DFT results

La$_{2}$NiO$_{6}$Sc (space group P2$_{1}$/c, no. 14) | r²SCAN+U | effective mass of electrons 1.10 m₀
BaCl$_{2}$Hg$_{2}$O$_{2}$ (space group P4/mbm, no. 127) | r2SCAN | heat capacity per unit mass at constant volume and 298 K 0.246 J g⁻¹ K⁻¹
As$_{2}$F$_{8}$Zn (space group C2/c, no. 15) | r²SCAN+rVV10 shifted to the HSE06 gap | RI (long-wavelength limit) 1.59 | electronic contribution to the dielectric constant 2.54 | refractive index at 589 nm 1.61 | long-wavelength refractive-index anisotropy 0.074 | refractive-index anisotropy at 589 nm 0.081 | ν$_{d}$ 46
Hf$_{2}$Zn (space group I4/mcm, no. 140) | r2SCAN | electron count per formula unit in the interstitial region 0.11
AgPSe (space group Pnma, no. 62) | r²SCAN+rVV10 | density 5.39 g/cm^3 | energy relative to competing phases 62 meV per atom | cohesive energy of the solid 3.20 eV/atom | N(E$_{F}$) 0.14 per eV per atom
L12 VRh$_{3}$(100)/orthorhombic Gd$_{3}$NbO$_{7}$(010) Schottky contact | r²SCAN+rVV10 with HSE06 band edges (remark: this method failed a lab check: a barrier's change between two metals on one substrate; 4f levels left out) | Φ$_{Bn}$ 1.88 eV | Φ$_{Bp}$ 2.37 eV
ClCuIO$_{2}$Sr$_{2}$(100) (space group I4mm, no. 107), 9.9 Å film | r2SCAN | density of states N(E) averaged over approximately E$_{F}$ ± 0.2 eV 0.289 states/eV per atom
Dy6CrSi2S14 (space group P1) | r2SCAN | m$_{h}$* (6° from c*) 8.0 m₀ | hole mass m$_{h}$ at 8° off the b-axis 22 m₀ | hole mass 6° off the bc-plane normal 25 m₀
AgCsPuS$_{3}$ (space group Cmcm, no. 63) | HSE06 | calculated band-gap energy 1.34 eV
CrN$_{4}$Ti$_{4}$ (space group I4/m, no. 87), +3.6% biaxial strain in the (001) plane | PBEsol+DMFT | largest long-lived d-shell local moment in the paramagnetic state 2.487 μ_B | max. d-shell μ$_{inst}$ 3.004 μ_B
NbO$_{12}$P$_{4}$ (space group C2/c, no. 15) | r2SCAN | first moment of the normalized niobium partial phonon density of states 242 1/cm | first moment of the normalized phosphorus partial phonon density of states 637 1/cm | first moment of the normalized oxygen partial phonon density of states 527 1/cm
tetragonal WSi$_{2}$(001) grown on hexagonal WC(10$\bar{1}$0) | r²SCAN+rVV10 | work of separation (WoS) 3.60 J m⁻² | shortest distance across the interface 1.83 Å | contact potential difference Φ(WSi$_{2}$) − Φ(WC) -0.832 eV